* orthorhombic As2 Ba5 O1 S1 in Cmc2$_1$, No. 36, p-type conduction: r2SCAN with spin–orbit coupling (remark: The undoped crystal's own electrons and holes change the coefficient by 10 μV/K or more up to 10¹⁸ per cm³ at 900 K, and the second set's often at heavier doping and lower temperature too. Those values hang on the gap, and on giving electrons and holes the same relaxation time. r2SCAN usually makes a gap too narrow. HSE06 gives these bands a gap of 1.12 eV) Seebeck coefficient at 300 K (doping 1e+18 per cm³) 419 μV/K, Seebeck coefficient at 300 K (doping 1e+19 per cm³) 227 μV/K, Seebeck coefficient at 300 K (doping 1e+20 per cm³) 78 μV/K, Seebeck coefficient at 300 K (doping 1e+21 per cm³) 20 μV/K
* HgCd2O3 in R-3m, electrons: HSE06 with spin–orbit coupling Seebeck coefficient at 300 K (doping 1e+18 per cm³) -304 μV/K, Seebeck coefficient at 300 K (doping 1e+19 per cm³) -129 μV/K, Seebeck coefficient at 300 K (doping 1e+20 per cm³) -34 μV/K